Simulation summary

formula & symmetry & functional & result \\
\hline
Mg3SeS2 & Immm & r²SCAN & Frohlich coupling strength for holes 2.65; hole polaron stabilization energy 124 meV; mean polar LO phonon energy 45 meV \\
F8 Ge3 & #14 & r²SCAN+rVV10 and r²SCAN & Frohlich coupling strength for holes 9.37; mean polar LO phonon energy 44 meV \\
C1 N1 Th1 & #12 & r²SCAN & Frohlich coupling strength for holes 1.73; hole polaron stabilization energy 109 meV; m* (hole polaron) 1.6 mₑ; mean polar LO phonon energy 63 meV \\
UH4C8O6 & P-1 & r²SCAN+rVV10 and r²SCAN & Frohlich coupling strength for holes 2.61; hole polaron stabilization energy 167 meV; m* (hole polaron) 5.6 mₑ; mean polar LO phonon energy 61 meV \\
F3 In1 Sn1 & #8 & r²SCAN+rVV10 and r²SCAN & Frohlich coupling strength for holes 3.21; hole polaron stabilization energy 118 meV; m* (hole polaron) 1.6 mₑ; mean polar LO phonon energy 35 meV \\